Simulation summary

According to HSE, iron scandium fluoride (FeScF6) (space group R-3, no. 148) (remark: doubtful; other calculations of this phase find no net moment) has a total magnetic moment of 5.00 μB per formula unit. According to r²SCAN, Ag2PtZrO5 (space group P21/c) has a total magnetic moment of 0.00 μB per formula unit. At the r²SCAN level, MgMn3Zn4O8 (space group Cm) (remark: another spin order may be lower) shows a total spin moment of 4.99 μB per formula unit. At the GGA-PBE level, Ti3Co3GeSi2 (space group P-62m, no. 189) shows a net magnetic moment of 0.19 μB/formula unit. At the r²SCAN level, TiIn2C (space group P4/nmm) shows a net moment per formula unit of 0.00 μB. According to GGA-PBEsol, LaScGeH (space group I4/mmm, no. 139) has a magnetic moment of 0.00 μB/formula unit. According to HSE, Cu4Ga4Si7P12Se4 (space group P1) has a total spin moment per formula unit of 0.00 μB. At the r²SCAN+U+rVV10 level, rubidium copper thorium chloride (RbCu2ThCl8) (space group P-1, no. 2) shows a magnetic moment per formula unit of 0.00 μB.